{"formula": "diarsenic tritelluride", "sg": "P-1, #2", "case": "Bi_As center (3-fold site), 1 out of 20", "xc": "r2SCAN+D3(BJ)", "ΔE_sub [eV]": -0.5}
{"formula": "Ba2CdWO6", "sg": "I4/m", "case": "Sr substituting for Ba, 1 in 6", "xc": "r2SCAN", "ΔE_sub [eV]": 0.3}
{"formula": "Ba2SrTeO6", "sg": "R-3, #148", "case": "Y_Ba center, 1 out of 8", "xc": "r2SCAN", "remark": "doubtful", "ΔE_sub [eV]": 1.2}